Computed values

Within MACE-MPA-0 (machine-learned potential), GaInPSb in I2_12_12_1 is found to have a cell volume of 447.9 Å³ and a number of atoms in the cell of 16.
Within PET-OMat-S (machine-learned potential), CaAuCd3 in I4mm is found to have a cell volume of 249.8 Å³ and a number of formula units Z of 2.
Within DFT-r2SCAN, minrecordite (CaZnC2O6) is found to have a cell volume (hexagonal axes, Z = 3) of 321.1 Å³.
TaNbMo4 in P-3m1 was studied in DFT-HSE06, where its cell volume equals 96.62 Å³ and its number of atoms in the cell equals 6.
Ti3Cu in Pm-3n was studied in N12, where its cell volume (Z = 2) equals 120.9 Å³ and its volume per atom equals 15.12 Å³.
Within DFT-r2SCAN, Ti2SnB in R3m is found to have a cell volume (hexagonal axes, Z = 6) of 365.3 Å³.
Within DFT-PBE, dolomite CaMg(CO3)2 is found to have a cell volume (hexagonal axes) of 331.5 Å³, a number of atoms in the cell of 30 and a volume per atom of 11.05 Å³.
Pd9AgBi2 in P4/mmm was studied in DFT-r2SCAN, where its cell volume (Z = 1) equals 199.4 Å³.